First-principles data

With DFT-LDA, we obtain for tetragonal ordered MgAgSb₀.₅As₀.₅ in P4̄m2 (remark: doubtful: it includes the strain energy of another functional's geometry) a MgAgSb–MgAgAs mixing energy (F4̄3m endmembers as reference) of 14.69 meV/atom.